Calculations on CrTiTe$_{4}$ in C2/m with r²SCAN+rVV10 yield a unit cell volume (12 atoms) of 323.3 Å³.

With HSE, we obtain for Pd$_{2}$Au$_{3}$In$_{2}$ in C2/m a unit cell volume of 247.2 Å³ and a number of formula units Z of 2.

Calculations on Al$_{4}$BN$_{4}$As in R3m with r²SCAN yield a unit cell volume (hexagonal axes) of 353.7 Å³ and a number of atoms in the cell of 30.

Calculations on CaCdF4 in P4/mmm with r²SCAN+rVV10 yield a unit cell volume of 78.42 Å³ and a number of atoms in the cell of 6.

With r²SCAN, we obtain for Mn$_{4}$Co$_{2}$PdNi in Amm2 a unit cell volume (Z = 2) of 203.4 Å³.

With EAM (force field), we obtain for Ag$_{3}$Al$_{5}$ in Cm a unit cell volume of 266.7 Å³ and a number of formula units Z of 2.

Calculations on Al$_{4}$SiC$_{2}$ in P2$_{1}$/c with r²SCAN yield a unit cell volume of 737.5 Å³ and a number of atoms in the cell of 56.

With r²SCAN, we obtain for Ti$_{2}$Rh$_{5}$B$_{5}$ in P3m1 a unit cell volume (Z = 1) of 134.0 Å³.

Calculations on Co$_{2}$Pd$_{3}$Ni$_{2}$ in R3m with EAM (force field) yield a unit cell volume (hexagonal axes) of 270.9 Å³ and a number of formula units Z of 3.

Calculations on SbAsTe$_{3}$ in Cm with r²SCAN+D3(BJ) yield a unit cell volume (20 atoms) of 627.4 Å³ and a volume per atom of 31.37 Å³.

With DFT-LDA, we obtain for RbAuS in Cmcm a unit cell volume (Z = 4) of 326.3 Å³.

Calculations on Cs$_{2}$AuCl in P4/mmm with GGA-PBEsol yield a unit cell volume (Z = 1) of 140.6 Å³ and a volume per atom of 35.14 Å³.

Calculations on Al$_{3}$Ga$_{2}$As$_{5}$ in R3m with GFN1-xTB (tight binding) yield a unit cell volume (hexagonal axes) of 677.9 Å³ and a number of atoms in the cell of 30.

Calculations on CaCu$_{2}$As$_{2}$ in P-3m1 with r²SCAN yield a unit cell volume of 95.52 Å³, a number of formula units Z of 1 and a volume per atom of 19.10 Å³.

Calculations on NiSi3 in Cmce with r²SCAN yield a unit cell volume of 417.6 Å³, a number of atoms in the cell of 32 and a volume per atom of 13.05 Å³.

Calculations on Na$_{2}$CaBr$_{4}$ in C2/m with PET-OMat-S (machine-learned potential) yield a unit cell volume (Z = 2) of 443.4 Å³.

With r²SCAN, we obtain for CrNiSi in Pnma a unit cell volume (Z = 4) of 147.5 Å³.

With SevenNet-l3i5+D3(BJ) (machine-learned potential), we obtain for C$_{6}$HBr$_{2}$N$_{3}$O$_{6}$ in C2 a unit cell volume of 517.9 Å³ and a number of atoms in the cell of 36.

Calculations on La$_{9}$Ni$_{2}$Te$_{8}$ in R-3m with r²SCAN yield a unit cell volume (hexagonal axes, Z = 3) of 1813 Å³.

With HSE, we obtain for SrRuHgH$_{6}$ in R3m a unit cell volume (hexagonal axes) of 308.0 Å³ and a number of formula units Z of 3.

With r²SCAN+U, we obtain for Mg(VO)$_{2}$(PO$_{4}$)$_{2}$ in P2$_{1}$/c a unit cell volume of 341.4 Å³, a number of formula units Z of 2 and a volume per atom of 11.38 Å³.

With PET-OMat-S (machine-learned potential), we obtain for Al$_{2}$PAs in P3m1 a unit cell volume of 88.64 Å³, a number of formula units Z of 1 and a volume per atom of 22.16 Å³.

With r²SCAN, we obtain for Ruddlesden–Popper Ba$_{3}$Sn$_{2}$O$_{7}$ a unit cell volume of 371.0 Å³ and a number of formula units Z of 2.

Calculations on HfZrCo in Ima2 with r²SCAN yield a unit cell volume of 219.4 Å³, a number of atoms in the cell of 12 and a volume per atom of 18.28 Å³.